Calculated properties

crystal & space group & case & method & remark & result \\
\hline
AsS & C2/m & - & r²SCAN+rVV10 shifted to the HSE06 gap & - & calculated optical absorption onset relative to E$_g$ 0.79 eV; threshold energy for direct absorption of 10 per micrometer 2.72 eV; α$_{dir}$(589 nm) 2.7 per μm; theoretical maximum power conversion efficiency of a 0.5 μm thick solar cell from direct absorption 17.1 % \\
Ni$_7$InSb$_2$ & I4/mmm & - & r2SCAN meta-GGA & - & absolute value of eQV_zz/h at the antimony nucleus 102 MHz; highest nuclear quadrupole resonance frequency of antimony 30.7 MHz \\
ordered Hf$_{0.2}$Zr$_{0.8}$Zn & P4/mmm & - & r2SCAN meta-GGA & metallic, and in good metals electrons carry most of the heat & ratio of bulk to shear moduli (K/G) 2.20; P-wave velocity V$_P$ 4.86 km/s; transverse acoustic velocity 2.59 km/s; average speed of sound 2.89 km/s; Θ$_D$ 327 K; lower limit of lattice thermal conductivity 0.81 W/m-K \\
inverse spinel NiFe2O4 & Imma & - & revPBE & in the model cell's axes, which needn't be the real crystal's & elastic constant C$_{11}$ 252 GPa; elastic constant C$_{12}$ 106 GPa; elastic constant C$_{13}$ 123 GPa; elastic constant C$_{33}$ 228 GPa; elastic constant C$_{44}$ 65.5 GPa; elastic constant C$_{66}$ 49.8 GPa \\
ordered In$_{0.5}$Ga$_{0.5}$As & I$\bar{4}$2d & As$_{In}$, defect formation energy minimized over growth conditions & r²SCAN+rVV10 with HSE06 band edges & - & defect formation energy at the valence band maximum (q = +2) 0.69 eV; defect formation energy at the valence band maximum (q = +1) 0.84 eV; defect formation energy at the valence band maximum (q = 0) 1.39 eV; defect formation energy at the valence band maximum (q = -1) 2.90 eV \\
cubic NbN (100) on top of monoclinic Ni$_5$Ge$_3$ (100) & - & - & r²SCAN+rVV10 & - & W$_{sep}$ 2.54 J m-2; minimum distance across the interface d$_{min}$ 1.92 Å; work function difference (NbN minus Ni$_5$Ge$_3$) -1.63 eV \\
CsHgTaCl$_6$ & P312 & - & r²SCAN+rVV10 & - & DOS effective mass m$_d$* of the conduction band 12 m_e; effective density of states at the conduction band edge at 300 K 1.1e+21 cm⁻³; energy difference between the first and second conduction bands 0.00 eV; hole effective mass 14 m_e; density-of-states mass m$_d$* for holes 12 m_e; valence band effective density of states N$_v$ at 300 K 1e+21 cm⁻³ \\
Ca$_2$ScInO$_5$ & Cmc2$_1$ & - & r2SCAN meta-GGA & - & zz component of the Sc electric-field-gradient tensor in its principal axis system 2.26 ×10²¹ V/m²; quadrupole asymmetry parameter for scandium 0.84; absolute value of eQV_zz/h at the scandium nucleus 12.0 MHz; highest nuclear quadrupole resonance frequency of scandium 2.39 MHz; zz component of the In electric-field-gradient tensor in its principal axis system 7.77 ×10²¹ V/m²; quadrupole asymmetry parameter for indium 0.58 \\
RhPdZnSn & I$\bar{4}$m2 & - & r2SCAN meta-GGA & - & ρλ product along the least favorable axis 14.3 ×10⁻¹⁶ Ω m² \\
C$_{18}$H$_{16}$CdN$_{14}$O$_2$ & P$\bar{1}$ & - & r²SCAN+rVV10 & - & C$_{45}$ 5.6 GPa; C$_{46}$ 1.7 GPa; C$_{56}$ -0.6 GPa \\
Ir$_3$P$_2$ & P$\bar{4}$m2 & - & r²SCAN+rVV10 & - & ΔH$_f$ -0.35 eV atom⁻¹ \\
Ag2Al2SeS3 & C2 & S vacancy, site 4c at 0.25 0.27 0.7, in the growth that favours it most & r²SCAN with HSE06 band edges & - & defect formation energy with E$_F$ halfway between the VBM and CBM 1.96 eV \\
Ta$_3$V$_8$Mo & P3m1 & - & r2SCAN meta-GGA & - & K$_0$ 215 GPa \\
SrLaRh2Ga4 & Amm2 & - & r2SCAN meta-GGA & - & Im ε$_{inter}$ at ħω = 0.5 eV 73; Im ε$_{inter}$ at ħω = 0.75 eV 45; Im ε$_{inter}$ at ħω = 1 eV 30; Im ε$_{inter}$ at ħω = 1.25 eV 28; Im ε$_{inter}$ at ħω = 1.5 eV 22; Im ε$_{inter}$ at ħω = 2 eV 13 \\
NbSi2 on O-terminated diamond(001) & - & - & r²SCAN with HSE06 band edges & this method failed its lab check & φ$_{Bn}$ 3.27 eV; φ$_{Bp}$ 2.02 eV \\
Ca3Zn & Pnma & (100) surface, 7.9 Å film & r2SCAN meta-GGA & - & average nearest-neighbor distance 3.200 Å; vertical distance between the film's topmost and bottommost nuclei 6.189 Å; minimum atomic pair distance r$_{min}$ 3.183 Å \\
IrIn$_6$ & P4/mmm & - & HSE06 hybrid DFT & - & volume per atom 24.0 Å3/atom \\
La2RuP & Amm2 & - & GGA-PBEsol & - & K$_0$ 74 GPa \\
Mg$_2$IrPd & P4/mmm & - & r2SCAN meta-GGA & - & intensity reflection coefficient at 450 nm 52 %; intensity reflection coefficient at 550 nm 64 %; intensity reflection coefficient at 633 nm 67 %; intensity reflection coefficient at 650 nm 65 % \\
α-W (100) on top of palmierite-type Ba$_3$V$_2$O$_8$ (01$\bar{1}$2) & - & - & r²SCAN+rVV10 & this method failed a lab check: work of separation & W$_{sep}$ 1.60 J m-2 \\
La8RhAl2 & Immm & - & r2SCAN meta-GGA & - & crystallographic density D$_x$ 6.38 g/cm³ \\
Sr$_4$BiNTe & I4mm & - & r²SCAN+rVV10 and r²SCAN & - & wavenumber of the most intense infrared band 313 cm^-1; maximum IR mode intensity 2551 km/mol; total infrared intensity 4311 km/mol; maximum polar-mode LO frequency ω$_{LO}$ 375 cm^-1 \\
EuRbPSe4 & P2_1/m & - & r²SCAN+rVV10 & - & Rb 4p electron count per atom (filled states) 6.0; band center ε_4p − E$_{VBM}$ of occupied Rb states -12.24 eV; Eu 5d electron count per atom (filled states) 1.4; Eu 4f electron count per atom (filled states) 6.9; band center ε_4f − E$_{VBM}$ of occupied Eu states -0.07 eV; P 3p electron count per atom (filled states) 2.9 \\
BaSrAl2Si2 & P-3m1 & - & r2SCAN meta-GGA & - & ρλ product along the least favorable axis 40.0 ×10⁻¹⁶ Ω m² \\
Sc$_3$HfIr$_{12}$ & P4/mmm & - & r2SCAN meta-GGA & - & mean Bader atomic volume of scandium 8.7 Å3; mean Bader atomic volume of hafnium 10.7 Å3; mean Bader atomic volume of iridium 17.1 Å3 \\
Ca$_2$ZnAl$_3$ & Cm & - & r2SCAN meta-GGA & metallic, and in good metals electrons carry most of the heat & ratio of bulk to shear moduli (K/G) 1.40; P-wave velocity V$_P$ 6.09 km/s; transverse acoustic velocity 3.69 km/s; average speed of sound 4.07 km/s; Θ$_D$ 433 K; lower limit of lattice thermal conductivity 0.95 W/m-K \\
AcBrCl$_2$ & Pm & - & r²SCAN+rVV10 & - & C$_{46}$ 0.4 GPa \\
Cu$_2$CdSiTeSe$_3$ & Cm & - & r2SCAN meta-GGA & - & zz component of the Si electric-field-gradient tensor in its principal axis system -0.29 ×10²¹ V/m²; quadrupole asymmetry parameter for silicon 0.31; zz component of the Te electric-field-gradient tensor in its principal axis system 38.8 ×10²¹ V/m²; quadrupole asymmetry parameter for tellurium 0.43 \\
Sr$_3$HgN & Pm$\bar{3}$m & - & r2SCAN meta-GGA & - & ΔH$_f$ -0.61 eV atom⁻¹ \\
MgHfCo$_2$ & Fm$\bar{3}$m & - & r2SCAN meta-GGA & - & θ$_{CW}$ -413 K \\
SbI$_3$Br$_2$Cl$_6$ & P$\bar{1}$ & - & r²SCAN+rVV10 & - & zz component of the Sb electric-field-gradient tensor in its principal axis system 7.62 ×10²¹ V/m²; quadrupole asymmetry parameter for antimony 0.85; absolute value of eQV_zz/h at the antimony nucleus 100 MHz; highest nuclear quadrupole resonance frequency of antimony 27.1 MHz; zz component of the Br electric-field-gradient tensor in its principal axis system 85.9 ×10²¹ V/m²; quadrupole asymmetry parameter for bromine 0.06 \\
Ba$_3$Hf$_2$VO$_9$ & C2/m & temperature: 300 K & r²SCAN+U & - & force from third-order IFCs as % of that from second-order IFCs at classical thermal displacements 14; four-phonon share of heat-carrying phonon scattering in per cent 6; coherence contribution to lattice thermal conductivity in percent 9 \\